DFT results

hexagonal Y2O2S (space group P-3m1) was studied in DFT (PBEsol), where its volume of the conventional unit cell equals 80.00 Å³ and its number of atoms in the cell equals 5.

Within revTPSS, orthorhombic NdGaO$_{3}$ is found to have a volume of the conventional unit cell of 233.6 Å³, a number of atoms in the cell of 20 and a volume per atom of 11.68 Å³.